{"formula": "Cu2MgSiSe4", "sg": "Pmn21", "xc": "r²SCAN", "hole Fröhlich coupling constant": 0.57, "Fröhlich coupling constant αe": 0.25}